{"compound": "RbUH2Br8", "space_group": "P-1", "method": "r2SCAN+rVV10", "volume of the unit cell [Å³]": 398.0, "number of formula units Z": 1}
{"compound": "Ni3Sn-type Ni3Zr", "method": "r²SCAN", "cell volume [Å³]": 102.6, "number of atoms in the cell": 8, "volume per atom [Å³]": 12.82}
{"compound": "gallium aluminum antimonide GaAlSb2", "space_group": "P-4m2", "method": "PBEsol", "conventional cell volume [Å³]": 231.6, "number of formula units Z": 2}
{"compound": "AgLuSSe", "space_group": "I41md", "method": "r²SCAN", "volume of the conventional unit cell [Å³]": 357.1, "number of formula units Z": 4, "volume per atom [Å³]": 22.32}
{"compound": "Cd3SeSTe", "space_group": "C2221", "method": "HSE06", "unit cell volume [Å³]": 713.3, "number of atoms in the cell": 24, "volume per atom [Å³]": 29.72}
{"compound": "intermetallic Rh2ZnIn5", "space_group": "P42/m", "method": "r2SCAN+rVV10", "conventional cell volume [Å³]": 338.5, "number of atoms in the cell": 16}
{"compound": "delafossite copper(I) aluminate", "space_group": "R-3m", "method": "PBEsol", "volume of the unit cell (hexagonal axes) [Å³]": 119.1, "number of atoms in the cell": 12}
{"compound": "Cs2TeBr4I2", "space_group": "I4/mmm", "method": "SCAN", "volume of the unit cell (18 atoms) [Å³]": 724.5}
{"compound": "Nb3CrAl2C2", "space_group": "P3m1", "method": "PBEsol", "cell volume V (8 atoms) [Å³]": 107.7}
{"compound": "AlN", "space_group": "F-43m", "method": "PBE", "volume of the conventional unit cell (Z = 4) [Å³]": 85.25}
{"compound": "RaOs2O6", "space_group": "P212121", "method": "r²SCAN", "volume of the conventional unit cell (Z = 4) [Å³]": 497.9}
{"compound": "Na3AlP2", "space_group": "Ibam", "method": "PET-OMAD-S (machine-learned potential)", "volume of the conventional unit cell [Å³]": 533.0, "number of atoms in the cell": 24}
{"compound": "intermetallic Mg4Pd3In", "space_group": "P4/mmm", "method": "PET-OMAD-S (machine-learned potential)", "remark": "doubtful: it relaxed to a cell whose proportions differ from the given one's by over 8%", "unit-cell volume [Å³]": 135.3, "number of formula units Z": 1}
{"compound": "strontium neptunium nitride Sr4NpN4", "space_group": "C2/m", "method": "r2SCAN+rVV10", "unit cell volume [Å³]": 400.3, "number of atoms in the cell": 18}
{"compound": "tantalum niobium indium carbide TaNbInC", "space_group": "P-3m1", "method": "r²SCAN", "volume of the conventional unit cell [Å³]": 128.2, "number of formula units Z": 2}
{"compound": "Ge3Si5", "space_group": "R3m", "method": "GFN1-xTB (tight binding)", "unit cell volume (hexagonal axes) [Å³]": 548.1, "number of formula units Z": 3, "volume per atom [Å³]": 22.84}
{"compound": "HfBaSeS2", "space_group": "Pnma", "method": "r²SCAN", "unit cell volume [Å³]": 512.8, "number of formula units Z": 4}
{"compound": "calcium antimonide Ca2Sb", "space_group": "I4/mmm", "method": "r²SCAN", "cell volume V (Z = 4) [Å³]": 379.3}
{"compound": "SrCaCu2Si2", "space_group": "P4mm", "method": "PET-OMat-S (machine-learned potential)", "cell volume V [Å³]": 124.2, "number of atoms in the cell": 6, "volume per atom [Å³]": 20.70}
{"compound": "Co2Al5", "space_group": "P63/mmc", "method": "vdW-DF-cx", "conventional cell volume [Å³]": 380.8, "number of atoms in the cell": 28}
{"compound": "CdCuAgGeSe4", "space_group": "I-4", "method": "r²SCAN", "unit cell volume [Å³]": 394.4, "number of formula units Z": 2, "volume per atom [Å³]": 24.65}
{"compound": "CrGe2SeS2", "space_group": "Immm", "method": "PET-OMat-S (machine-learned potential)", "conventional cell volume [Å³]": 235.3, "number of formula units Z": 2, "volume per atom [Å³]": 19.61}
{"compound": "scandium magnesium titanium nitride Sc2MgTiN", "space_group": "P4/mmm", "method": "r²SCAN", "conventional cell volume [Å³]": 84.95, "number of formula units Z": 1}
{"compound": "Au18Al17TaS36", "space_group": "P-3m1", "method": "B3LYP", "unit cell volume [Å³]": 1479, "number of formula units Z": 1}
{"compound": "barium vanadium sulfide Ba3V4S13", "space_group": "C2/c", "method": "r2SCAN+rVV10", "conventional cell volume [Å³]": 2109, "number of atoms in the cell": 80, "volume per atom [Å³]": 26.36}
{"compound": "intermetallic Fe4CoNi3", "space_group": "P4/mmm", "method": "EAM (force field)", "unit cell volume [Å³]": 90.81, "number of formula units Z": 1}
{"compound": "magnesium metasilicate post-perovskite", "method": "r2SCAN+rVV10", "unit cell volume (Z = 4) [Å³]": 161.5}
{"compound": "intermetallic NbW2", "space_group": "P-3m1", "method": "PBE", "unit-cell volume (3 atoms) [Å³]": 50.01}
{"compound": "InNbF6", "space_group": "Fm-3m", "method": "PBE", "unit cell volume [Å³]": 855.4, "number of atoms in the cell": 32}
{"compound": "intermetallic LaNiIn", "space_group": "Pnma", "method": "PBEsol", "cell volume V (Z = 4) [Å³]": 257.0}
{"compound": "Co2N", "space_group": "Pnnm", "method": "r²SCAN", "unit-cell volume [Å³]": 54.96, "number of formula units Z": 2, "volume per atom [Å³]": 9.160}
{"compound": "tungsten tantalum oxide WTa3O8", "space_group": "Pmmm", "method": "PW91", "volume of the conventional unit cell (Z = 1) [Å³]": 141.4}